Crystal	Symmetry	Case	Method	Remark	Result	lab value
CsCuSe	Cmcm, no. 63	[100] axis strained uniaxially by -2.4%	optPBE-vdW	-	lowest zone-center optical phonon frequency (negative if imaginary) 22.20 cm⁻¹	-
Cu2Co(AsO4)2	P-1, no. 2	-	r²SCAN+U	-	me* (DOS) 8.4 m_e; effective density of states at the conduction band edge at 300 K 6.2e+20 cm^-3; energy offset of the next same-spin conduction band 0.12 eV; hole effective mass mp* 3.9 m_e; valence band DOS mass 4.5 m_e; valence band effective density of states Nv at 300 K 2.4e+20 cm^-3	-
W2Pt4Ni3	-	(100) film, approximately 8 Å thick, indexed in the ordered unit cell, with Co on the outermost Ni sites	r²SCAN	-	DOS within ~0.2 eV of EF 0.608 states/eV per atom; electron spin polarization in an energy window around EF -31.21 %; maximum local spin moment 2.084 Bohr magnetons	-
Cu2TeI4	I4/m, no. 87	-	r²SCAN+rVV10	-	electron effective mass in the ab plane 0.70 m_e; c-axis electron effective mass 1.9 m_e	-
NaSrPaO4	Imma, no. 74	-	r²SCAN	-	Sr quadrupolar coupling magnitude 68.3 MHz; Sr NQR frequency ν_NQR (highest line) 10.5 MHz; electric field gradient Vzz at Pa 54.4 ×10²¹ V/m²; EFG asymmetry parameter η at the Pa site 0.82	-
MnCu3	Pm-3m	dilute Cr solute	r²SCAN	it replaces Cu; with a chemical potential of 0.0 eV for the replaced atom	solution energy E_sol (elemental solute reference) 0.00 eV	-
Ni5GaP2	Immm	-	r²SCAN	-	orbital-resolved DOS at EF for Ni 3d (eV⁻¹ per Ni atom) 0.58; orbital-resolved DOS at EF for Ga 4s (eV⁻¹ per Ga atom) 0.088; orbital-resolved DOS at EF for Ga 4p (eV⁻¹ per Ga atom) 0.27; orbital-resolved DOS at EF for P 3p (eV⁻¹ per P atom) 0.39	-
Te2Se	P6_3mc, no. 186	F_Se	HSE06	-	charge-state transition level (+1/0) referenced to the VBM 0.80 eV; charge-state transition level (+1/0) under the CBM 0.00 eV	-
Tl2CrPuS4	P2/m, no. 10	-	r²SCAN	-	Cr–S nearest-neighbor distance 2.50 angstrom; Pu–S nearest-neighbor distance 2.73 angstrom; Tl–S nearest-neighbor distance 3.14 angstrom	-
SrZrV2O8	C2/m, no. 12	electrons	HSE06 + SOC	-	maximum power factor divided by relaxation time at 300 K 6.0 ×10¹⁰ W/(m K² s); maximum power factor divided by relaxation time at 600 K 14 ×10¹⁰ W/(m K² s); maximum power factor divided by relaxation time at 900 K 19 ×10¹⁰ W/(m K² s)	-
Ag2InAlSe4	I-4	(101) surface, ending in Se over In and, on the other side, ending in Ag over Se and Ag	r²SCAN+rVV10	-	average surface energy 0.47 J m⁻²; mean surface stress (fxx + fyy)/2 (tension positive) 0.1 N/m	-
Sr4GeSi3	Pmm2, no. 25	-	r²SCAN	-	unscreened Drude plasma energy 2.23 eV; minimum Drude plasma frequency over polarization directions 1.36 eV; energy of the lowest-lying plasmon 12.10 eV; absorptance averaged over the solar spectrum in the opaque limit 63 %; T_lum (film thickness 10 nm) 33 %; bandwidth of hyperbolic dispersion 0.00 eV	-
Ag2AlBO4	I-4, no. 82	-	r²SCAN	-	Ag phonon band center 87 cm⁻¹; Al phonon band center 467 cm⁻¹; B phonon band center 777 cm⁻¹; O phonon band center 495 cm⁻¹	-
V3Rh3Pt2	Immm, no. 71	-	r²SCAN	-	atomic volume 14 Å³ per atom	-
MgRuB2	Pnma, no. 62	-	r²SCAN	-	mean Mg Bader volume 5.2 Å³; mean Ru Bader volume 17.9 Å³; mean B Bader volume 10.2 Å³	-
Cu2InTe3	Cc, no. 9	-	r²SCAN+rVV10	metallic, and in good metals electrons carry most of the heat	B/G ratio 3.27; speed of longitudinal sound waves 3.57 km/s; transverse elastic wave velocity vt 1.66 km/s; vm 1.87 km/s; Debye temperature θD 184 K; minimum lattice contribution to the thermal conductivity 0.42 W/mK	-
Sr3SiO	Imma, no. 74	electrons	r²SCAN + SOC	The undoped crystal's own electrons and holes change the coefficient by 10 μV/K or more up to 10¹⁸ per cm³ at 600 K and up to 10¹⁹ at 900 K, and the second set's often at heavier doping and lower temperature too. Those values hang on the gap, and on giving electrons and holes the same relaxation time. r2SCAN usually makes a gap too narrow. HSE06 gives these bands a gap of 0.58 eV	maximum power factor divided by relaxation time at 300 K 4.3 ×10¹⁰ W/(m K² s); maximum power factor divided by relaxation time at 600 K 12 ×10¹⁰ W/(m K² s); maximum power factor divided by relaxation time at 900 K 21 ×10¹⁰ W/(m K² s)	-
LaPdCuP2	I-4m2, no. 119	-	r²SCAN	-	Cu quadrupolar coupling magnitude 1.69 MHz; Cu NQR frequency ν_NQR (highest line) 0.844 MHz; electric field gradient Vzz at P 9.16 ×10²¹ V/m²; EFG asymmetry parameter η at the P site 0.05	-
La2YScSe6	P2_1/c, no. 14	-	r²SCAN and r²SCAN+rVV10	-	maximum polar-mode LO frequency ωLO 277 cm⁻¹	-
Zr3S	Cmcm, no. 63	-	r²SCAN	-	theoretical density 6.49 g/cm3; formation energy with respect to competing phases 28 meV/atom; E_coh per atom 5.92 eV per atom; DOS(EF) 0.50 per eV per atom	-
Na2MnCr2Se6	C2/m	-	r²SCAN shifted to the HSE06 gap	-	computed offset of the absorption onset above the band gap 0.40 eV; energy at which direct absorption first reaches 10 per micrometre 1.21 eV; direct absorption coefficient at 589 nm 21 per μm; η_max of an ideal 0.5 μm thick solar cell (direct transitions only) 4.4 %	-
BaAgMgCl6	C2, no. 5	-	r²SCAN+rVV10	-	energy above hull (E_hull) 66 meV/atom; E_coh per atom 3.55 eV per atom; theoretical density 3.23 g/cm3	-
Co2Ir3NiAl6	Pm, no. 6	using the Co2Cu3NiAl6 cell parameters	r²SCAN	-	DOS within ~0.4 eV of EF 0.259 states/eV per atom; electron spin polarization in an energy window around EF 24.83 %; maximum local spin moment 0.852 Bohr magnetons	-
Tl2GeCl5Br	I4mm, no. 107	-	PBEsol	-	Debye temperature (elastic) 151.9 K	-
BaCaSn2	Cmcm, no. 63	-	r²SCAN	-	shear elastic modulus 23.0 GPa; Young's modulus E 56.6 GPa; Poisson ratio (ν) 0.23; theoretical density 5.03 g/cm3; bulk modulus 33.5 GPa; universal anisotropic index 0.55	-
skutterudite cobalt triarsenide	-	-	PBEsol	-	bulk elastic modulus 130 GPa	bulk modulus 101 GPa (skutterudite)
Na2PuBr2Cl4	C2/m	-	r²SCAN+U	-	electric field gradient Vzz at Na 0.147 ×10²¹ V/m²; EFG asymmetry parameter η at the Na site 0.87; Na quadrupolar coupling magnitude 0.370 MHz; Na NQR frequency ν_NQR (highest line) 0.207 MHz; electric field gradient Vzz at Br 14.8 ×10²¹ V/m²; EFG asymmetry parameter η at the Br site 0.52	-
Mg6Ag2Zn	Immm	-	r²SCAN	-	unscreened Drude plasma energy 5.21 eV; minimum Drude plasma frequency over polarization directions 4.79 eV; energy of the lowest-lying plasmon 9.93 eV; localised surface plasmon Q factor (−ε1/ε2) for 633 nm light 1.6; absorptance averaged over the solar spectrum in the opaque limit 16 %; T_lum (film thickness 10 nm) 21 %	-
MnAl (manganese aluminum)	P4/mmm, no. 123	-	WC	-	net spin moment 1.1 Bohr magnetons per atom	-
Ag2HgSiS4	I-42m	(001) surface, ending in half a plane of Ag over 2 S	r²SCAN	-	outward displacement of the outermost Ag atoms relative to the slab centre -1.14 angstrom	-
SnNb2O6 (tin niobate)	R3, no. 146	-	r²SCAN + SOC	-	spin splitting of the valence band 2 meV; energy separation of the spin-split conduction bands 14 meV; linear spin-splitting coefficient of the conduction band 0.08 eV Å	-
NbPd4Ge	C2/c, no. 15	-	r²SCAN	-	E_form -0.4 eV per atom	-